hexagonal boron nitride, carbon atom occupying a boron lattice site
functional: r2SCAN
(+1/0) thermodynamic transition level above the valence band edge: 3.06 eV
acceptor ionization energy (0/-1): 4.78 eV

half-Heusler ScPtSb [F4̄3m], tellurium atom occupying an antimony lattice site
functional: HSE06
remark: further charges may be stable
(+1/0) thermodynamic transition level above the valence band edge: 0.90 eV
donor ionization energy (+1/0): 0.04 eV

CuMgVO₄ [Cmcm], missing oxygen atom, 8g site at (0.25, 0.02, 0.25)
functional: DD-RSH-CAM
remark: further charges may be stable
(+2/+1) thermodynamic transition level above the valence band edge: 1.65 eV
(+2/+1) thermodynamic transition level below the conduction band edge: 2.43 eV
(+1/0) thermodynamic transition level above the valence band edge: 2.46 eV
donor ionization energy (+1/0): 1.62 eV

CaMg₂Bi₂ [P3̄m1], missing bismuth atom
functional: r2SCAN+rVV10 with HSE06 band edges
(+1/0) thermodynamic transition level above the valence band edge: 0.74 eV
donor ionization energy (+1/0): 0.38 eV
acceptor ionization energy (0/-1): 1.10 eV
(0/-1) thermodynamic transition level below the conduction band edge: 0.02 eV

c-indium sesquioxide, complex of a tin atom occupying an indium lattice site and a native oxygen interstitial
functional: HSE06
(+1/-1) thermodynamic transition level above the valence band edge: 2.06 eV
(+1/-1) thermodynamic transition level below the conduction band edge: 0.54 eV

amorphous La2O3, electrons trapped by the film itself, mean over sites
functional: HSE06
remark: this method failed its lab check; a learned potential made the glass
acceptor ionization energy (0/-1): 4.09 eV
(0/-1) thermodynamic transition level below the conduction band edge: 0.66 eV
(-1/-2) thermodynamic transition level above the valence band edge: 4.51 eV
(-1/-2) thermodynamic transition level below the conduction band edge: 0.25 eV
(0/-2) thermodynamic transition level above the valence band edge: 4.30 eV
(0/-2) thermodynamic transition level below the conduction band edge: 0.46 eV

Rb₆InP₃S₁₄ [C2/c], nitrogen atom occupying a sulfur lattice site, Wyckoff site 8f, x = 0.13, y = 0.39, z = 0.24
functional: HSE06
(+1/0) thermodynamic transition level above the valence band edge: 0.47 eV
donor ionization energy (+1/0): 2.59 eV
acceptor ionization energy (0/-1): 1.55 eV
(0/-1) thermodynamic transition level below the conduction band edge: 1.51 eV

PtGeSe [Pca2₁], antimony atom occupying a selenium lattice site
functional: r2SCAN with HSE06 band edges
acceptor ionization energy (0/-1): 0.12 eV
(0/-1) thermodynamic transition level below the conduction band edge: 0.73 eV

CdGa₄As₄Se [R3m], missing cadmium atom
functional: DD-RSH-CAM
remark: further charges may be stable
(-1/-2) thermodynamic transition level above the valence band edge: 0.62 eV
(-1/-2) thermodynamic transition level below the conduction band edge: 0.67 eV

SrZn₂O₃ [Immm], chlorine atom occupying an oxygen lattice site, 2c position, (x, y, z) = (0.5, 0.5, 0)
functional: r2SCAN with HSE06 band edges
remark: further charges may be stable
(+1/0) thermodynamic transition level above the valence band edge: 2.97 eV
donor ionization energy (+1/0): 0.01 eV

MgZnSe2 [Pmn21], Se on Zn's site
functional: r2SCAN+rVV10 with HSE06 band edges
(+2/+1) thermodynamic transition level above the valence band edge: 0.34 eV
(+2/+1) thermodynamic transition level below the conduction band edge: 2.64 eV
(+1/0) thermodynamic transition level above the valence band edge: 0.79 eV
donor ionization energy (+1/0): 2.19 eV
acceptor ionization energy (0/-1): 2.04 eV
(0/-1) thermodynamic transition level below the conduction band edge: 0.94 eV

Ca3Ge2As4 [P21/c], As vacancy, site 4e at 0.0 0.56 0.75
functional: DD-RSH-CAM
remark: further charges may be stable
(+1/0) thermodynamic transition level above the valence band edge: 1.23 eV
donor ionization energy (+1/0): 0.04 eV

CdGaON [Pca21], N vacancy
functional: HSE06
(+3/+1) thermodynamic transition level above the valence band edge: 0.71 eV
(+3/+1) thermodynamic transition level below the conduction band edge: 0.94 eV

SrBi₂O₆ [P3̄1m], chromium atom occupying a bismuth lattice site
functional: r2SCAN with HSE06 band edges
(+1/0) thermodynamic transition level above the valence band edge: 1.59 eV
donor ionization energy (+1/0): 1.18 eV
acceptor ionization energy (0/-1): 2.64 eV
(0/-1) thermodynamic transition level below the conduction band edge: 0.13 eV

zincblende zinc telluride, zinc-on-tellurium antisite
functional: r2SCAN+rVV10 with HSE06 band edges
(+2/+1) thermodynamic transition level above the valence band edge: 0.63 eV
(+2/+1) thermodynamic transition level below the conduction band edge: 1.69 eV
(+1/0) thermodynamic transition level above the valence band edge: 1.08 eV
donor ionization energy (+1/0): 1.24 eV
acceptor ionization energy (0/-1): 1.09 eV
(0/-1) thermodynamic transition level below the conduction band edge: 1.23 eV

La₂NBr₂F [Ibam], missing lanthanum atom
functional: HSE06
remark: further charges may be stable
(+3/+2) thermodynamic transition level above the valence band edge: 1.20 eV
(+3/+2) thermodynamic transition level below the conduction band edge: 2.56 eV
(+2/+1) thermodynamic transition level above the valence band edge: 2.00 eV
(+2/+1) thermodynamic transition level below the conduction band edge: 1.77 eV
(+1/-3) thermodynamic transition level above the valence band edge: 2.04 eV
(+1/-3) thermodynamic transition level below the conduction band edge: 1.73 eV

CdBeSe2 [Pna21], Er on Cd's site
functional: HSE06
remark: further charges may be stable; 4f levels left out
(+1/0) thermodynamic transition level above the valence band edge: 2.78 eV
donor ionization energy (+1/0): 0.03 eV

ordered BaSe₀.₅S₀.₅ [R3̄m], sulfur-on-selenium antisite
functional: r2SCAN+rVV10 with HSE06 band edges
remark: Its formation energy is below zero at every Fermi level, so either the crystal takes up this defect in bulk, or a competing phase that would limit it isn't listed
(+1/0) thermodynamic transition level above the valence band edge: 0.01 eV
donor ionization energy (+1/0): 2.89 eV

Ruddlesden-Popper rubidium tetrachlorocadmate, lithium atom occupying a cadmium lattice site
functional: HSE06
remark: further charges may be stable
acceptor ionization energy (0/-1): 0.81 eV
(0/-1) thermodynamic transition level below the conduction band edge: 3.77 eV

AgGaSiSe₄ [I4̄], missing silicon atom
functional: HSE06
remark: further charges may be stable
(+2/0) thermodynamic transition level above the valence band edge: 0.79 eV
(+2/0) thermodynamic transition level below the conduction band edge: 1.86 eV
acceptor ionization energy (0/-1): 1.48 eV
(0/-1) thermodynamic transition level below the conduction band edge: 1.17 eV
(-1/-2) thermodynamic transition level above the valence band edge: 1.89 eV
(-1/-2) thermodynamic transition level below the conduction band edge: 0.75 eV

ThOSe (thorium oxide selenide) [P4/nmm], fluorine atom occupying a selenium lattice site
functional: r2SCAN with HSE06 band edges
(+1/0) thermodynamic transition level above the valence band edge: 1.60 eV
donor ionization energy (+1/0): 0.01 eV

NdB3O6 [C2/c], Be on B's site, site 4e at 0 0.78 0.25
functional: r2SCAN with HSE06 band edges
remark: further charges may be stable; 4f levels left out
acceptor ionization energy (0/-1): 1.33 eV
(0/-1) thermodynamic transition level below the conduction band edge: 6.05 eV

ordered ZnTe₀.₅Se₀.₅ [P4̄m2], terbium atom occupying a zinc lattice site
functional: HSE06
remark: 4f levels left out
(+1/0) thermodynamic transition level above the valence band edge: 1.97 eV
donor ionization energy (+1/0): 0.02 eV

Sr₆YAl(BO₃)₆ [R3̄], silicon atom occupying an aluminum lattice site
functional: HSE06
(+1/-1) thermodynamic transition level above the valence band edge: 5.33 eV
(+1/-1) thermodynamic transition level below the conduction band edge: 1.49 eV

β-gallia, complex of a beryllium atom occupying a gallium lattice site and a zinc atom occupying a gallium lattice site
functional: PBE0
acceptor ionization energy (0/-1): 1.80 eV
(-1/-2) thermodynamic transition level above the valence band edge: 2.22 eV

Ca₃SiO [Imma], missing silicon atom
functional: DD-RSH-CAM
remark: further charges may be stable
(+2/+1) thermodynamic transition level above the valence band edge: 0.49 eV
(+2/+1) thermodynamic transition level below the conduction band edge: 0.01 eV
(+1/0) thermodynamic transition level above the valence band edge: 0.50 eV
donor ionization energy (+1/0): 0.00 eV

SrCa₂BiN [P4/mmm], missing strontium atom
functional: DD-RSH-CAM
remark: further charges may be stable
acceptor ionization energy (0/-1): 0.00 eV
(0/-1) thermodynamic transition level below the conduction band edge: 0.83 eV
(-1/-2) thermodynamic transition level above the valence band edge: 0.02 eV
(-1/-2) thermodynamic transition level below the conduction band edge: 0.82 eV

LaTa₃O₉ [C2/m], magnesium atom occupying a lanthanum lattice site
functional: DD-RSH-CAM
(+1/0) thermodynamic transition level above the valence band edge: 1.44 eV
donor ionization energy (+1/0): 3.49 eV
acceptor ionization energy (0/-1): 1.85 eV
(0/-1) thermodynamic transition level below the conduction band edge: 3.08 eV

Cd₂P₆O₁₇ [P2₁/c], missing oxygen atom, on the 2a site, fractional coordinates 0, 0, 0
functional: DD-RSH-CAM
remark: further charges may be stable; By its imaginary polar vibration the perfect crystal would distort at 0 K, and these numbers are for the undistorted form
(+2/0) thermodynamic transition level above the valence band edge: 5.07 eV
(+2/0) thermodynamic transition level below the conduction band edge: 4.50 eV

Sr6Sc2Al4O15 [C2], N on O's site, site 4c at 0.24 0.3 0.23
functional: r2SCAN with HSE06 band edges
(+1/0) thermodynamic transition level above the valence band edge: 1.39 eV
donor ionization energy (+1/0): 4.39 eV
acceptor ionization energy (0/-1): 2.42 eV
(0/-1) thermodynamic transition level below the conduction band edge: 3.36 eV

Al₄GeO₈ [C2/m], nitrogen atom occupying an oxygen lattice site, atomic position 4i: 0.44, 0, 0.08
functional: r2SCAN with HSE06 band edges
remark: further charges may be stable
acceptor ionization energy (0/-1): 2.90 eV
(0/-1) thermodynamic transition level below the conduction band edge: 3.05 eV

zinc-blende GaP [F-43m], N on P's site next to N on P's site
functional: r2SCAN
acceptor ionization energy (0/-1): 1.74 eV